RaS (space group Fm-3m) was studied in r2SCAN+rVV10, where its energy above the convex hull equals 0.0 meV atom⁻¹, its E_coh equals 4.66 eV/atom, its volumetric mass density equals 6.00 g/cm3 and its DFT+SOC formation energy equals -2.288 eV/atom. Experimentally, RaS (Fm-3m) has a density of 6.03 g/cm³.

hexagonal RbHgSb (space group P6₃/mmc) was studied in r2SCAN+rVV10, where its rubidium electric field gradient (Vzz) equals -0.88 ×10²¹ V/m², its asymmetry parameter of the electric field gradient at Rb equals 0.00, its magnitude of the Rb quadrupole coupling constant equals 2.83 MHz, its Rb NQR frequency ν_NQR (highest line) equals 1.42 MHz, its antimony electric field gradient (Vzz) equals -34.4 ×10²¹ V/m² and its asymmetry parameter of the electric field gradient at Sb equals 0.00.

monoclinic SrAuSn (space group C2/m) was studied in r2SCAN meta-GGA, where its electron occupation of the 5d subshell per gold atom equals 9.7, its band center ε_5d − EF of occupied Au states equals -4.56 eV, its electron occupation of the 5s subshell per tin atom equals 1.7, its band center ε_5s − EF of occupied Sn states equals -7.24 eV, its electron occupation of the 5p subshell per tin atom equals 3.3 and its band center ε_5p − EF of occupied Sn states equals -2.44 eV.

trigonal NiCuSb₂(101̄1) surface (space group P3̄m1) (outermost layer half a layer of Ni, subsurface Sb) was studied in r2SCAN meta-GGA, where its tensile surface stress τ averaged over in-plane directions equals 0.8 N/m.

monoclinic Na₂CaHfS₄ (space group P2/m) was studied in r2SCAN meta-GGA, where its average Bader volume of Na equals 9.3 Å3, its average Bader volume of Ca equals 12.7 Å3, its average Bader volume of Hf equals 12.6 Å3 and its average Bader volume of S equals 32.0 Å3.

Within r2SCAN meta-GGA, rhombohedral Sr₃Mg₇Ag₂ (space group R3̄m) is found to have an optical absorption per unit volume of a small spherical particle in water between 400 and 700 nm of 32 μm²/μm³ and an optical absorption per unit volume of a small spherical particle in water between 700 and 1350 nm of 2.8 μm²/μm³.

ScZr2Zn9 (space group R-3m) was studied in r2SCAN meta-GGA, where its Sc-3d N(EF) per eV per Sc atom equals 0.95, its Zr-4d N(EF) per eV per Zr atom equals 1.14 and its Zn-3d N(EF) per eV per Zn atom equals 0.012.

a bilayer with HfSSe on top of HfNBr was studied in r2SCAN+rVV10 with HSE06 band edges (remark: this method failed a lab check: barrier for holes), where its valence band offset Ev(HfNBr) − Ev(HfSSe) equals -0.784 eV.

Within r2SCAN meta-GGA, eta-W₃Fe₃C (remark: metallic, and in good metals electrons carry most of the heat) is found to have a B/G of 1.92, a speed of longitudinal sound waves of 5.56 km/s, a shear-wave speed cs of 3.08 km/s, a Debye velocity of 3.44 km/s, a ΘD of 441 K and a minimum lattice thermal conductivity of 1.2 W/(m K).

tetragonal CaIn₅Pb₂(001) surface (space group P4/mmm) was studied in r2SCAN meta-GGA, where its γ_surf equals 0.30 J/m^2.

Ag2MnP2S6 (space group C2/c) was studied in r2SCAN+rVV10 and HSE06, where its ε∞ equals 5.86, its real part of the refractive index equals 2.42, its birefringence Δn equals 0.419, its electronic zero-frequency reflectivity R(0) equals 0.173, its electronic part of the polarisability (αel) equals 33.4 Å³ per formula unit and its highest infrared-active longitudinal optical mode frequency equals 584 1/cm.

triclinic magnesium pyroborate (Mg₂B₂O₅) (space group P1̄) was studied in r2SCAN meta-GGA, where its pressure coefficient dω/dp of the highest optical phonon equals 6.2 cm-1/GPa, its mode Grüneisen parameter γ(ω_max) equals 0.50, its lowest mode Grüneisen parameter γi, excluding modes below 50 cm-1 equals -0.25 and its bulk modulus equals 121 GPa.

R-3m KErS2(10-11) on Pnma YF3(111), fit 2 was studied in r2SCAN+rVV10, where its interface separation energy equals 1.05 J/m^2, its minimum atom–atom distance between film and substrate equals 2.23 Å and its interface dipole equals -0.349 eV.

orthorhombic In₃AlNP₃ (space group Amm2) was studied in r2SCAN meta-GGA, where its V/N equals 21.4 Å³/atom.

trigonal CaPbCdCl₆ (space group P3̄1c) was studied in r2SCAN+rVV10, where its energy above the convex hull equals 34 meV atom⁻¹, its E_coh equals 3.48 eV/atom, its volumetric mass density equals 3.80 g/cm3 and its DFT+SOC formation energy equals -1.829 eV/atom.

rhombohedral Ba₆RhAu₂In (space group R3) was studied in r2SCAN meta-GGA, where its energy above the convex hull equals 75 meV atom⁻¹, its E_coh equals 3.14 eV/atom, its volumetric mass density equals 5.59 g/cm3 and its DFT+SOC formation energy equals -0.445 eV/atom.

WMoS4 (space group Amm2) was studied in HSE06 with spin–orbit coupling, where its intrinsic S at 900 K equals -69 uV/K.

Within r2SCAN+D3(BJ), monoclinic HfSnSe₂Te₂ (space group C2/m) (+2% (100) biaxial strain) is found to have a lowest optical-branch frequency at the BZ center (negative for an imaginary mode) of 29.80 1/cm.

Ca2ScGaO (space group P4/mmm) was studied in r2SCAN meta-GGA, where its oxygen electric field gradient (Vzz) equals 2.46 ×10²¹ V/m², its asymmetry parameter of the electric field gradient at O equals 0.00, its magnitude of the O quadrupole coupling constant equals 1.52 MHz and its O NQR frequency ν_NQR (highest line) equals 0.457 MHz.

BeO (space group P42/mnm) was studied in DFT (PBEsol), where its compression modulus equals 204 GPa. In the lab, BeO (P63mc) shows a bulk modulus of 214 GPa (room temperature or extrapolated to static limit).

an AlₓGa₁₋ₓN (x = 0.0625)/AlₓGa₁₋ₓN (x = 0.3125) heterostructure (substrate: GaN(0001)) was studied in HSE06 with spin–orbit coupling, where its conduction band offset Ec(Al₀.₃₁₂₅Ga₀.₆₈₇₅N) − Ec(Al₀.₀₆₂₅Ga₀.₉₃₇₅N) equals 0.271 eV, its computed Eg(Al₀.₀₆₂₅Ga₀.₉₃₇₅N) equals 3.346 eV and its computed Eg(Al₀.₃₁₂₅Ga₀.₆₈₇₅N) equals 3.795 eV.

monoclinic CoSn₃Te (space group P2₁) was studied in HSE06 hybrid DFT, where its largest unsigned sphere-projected magnetic moment among cobalt sites equals 0.54 μB.

Within r2SCAN meta-GGA, B2 ruthenium monosilicide is found to have a formation energy from the elements of -0.65 eV/atom. Experimentally, RuSi (phase not stated) has a formation enthalpy of -84.098 kJ/mol.

rhombohedral AgIn₃Sn₂S₈ (space group R3m) was studied in r2SCAN meta-GGA, where its silver electric field gradient (Vzz) equals -1.36 ×10²¹ V/m², its asymmetry parameter of the electric field gradient at Ag equals 0.00, its indium electric field gradient (Vzz) equals -3.00 ×10²¹ V/m², its asymmetry parameter of the electric field gradient at In equals 0.84, its magnitude of the In quadrupole coupling constant equals 56.0 MHz and its In NQR frequency ν_NQR (highest line) equals 8.77 MHz.

Within r2SCAN meta-GGA, orthorhombic Ta₆Mo₅Cr (space group Immm) is found to have a Ta-5d N(EF) per eV per Ta atom of 0.36, a Mo-4d N(EF) per eV per Mo atom of 0.51 and a Cr-3d N(EF) per eV per Cr atom of 0.65.

monoclinic Ta₂PtS₇ (space group C2/m) was studied in HSE06 hybrid DFT, where its computed band gap energy Eg of the free-standing monolayer equals 0.60 eV.

tetragonal gadolinium pyrogermanate (Gd₂Ge₂O₇) (space group P4₁2₁2) was studied in r2SCAN meta-GGA, where its compression modulus equals 142 GPa.

MnTi3Se6 (space group R-3) was studied in HSE06 hybrid DFT, where its computed smallest direct gap equals 0.90 eV.

Within r2SCAN meta-GGA, cubic Gd₂(CO₃)₃ (space group I2₁3) is found to have a fully spin-polarised energy range at the top of the valence band of 0.01 eV and a conduction band edge splitting ΔEc between spin channels of 1.39 eV.

Y5Co2Ag (space group I4/mcm) was studied in r2SCAN with spin–orbit coupling, where its local orbital moment on Co for spin quantisation along the c axis equals 0.062 μB and its orbital magnetic moment of cobalt with spins along the a axis equals 0.051 μB.

Hole carriers in rhombohedral K₃AuSe₂ (space group R3̄c) was studied in r2SCAN with spin–orbit coupling (remark: The holes are so heavy that they may hop rather than move in bands, which the calculation assumes), where its maximum S²σ/τ at 300 K equals 9.0 ×10¹⁰ W/(m K² s), its maximum S²σ/τ at 600 K equals 9.2 ×10¹⁰ W/(m K² s) and its maximum S²σ/τ at 900 K equals 9.0 ×10¹⁰ W/(m K² s).

Within r2SCAN meta-GGA, the (010) surface of orthorhombic Mn2B (space group Fddd) (ending in Mn over Mn2B2) is found to have a work function φ of 3.86 eV.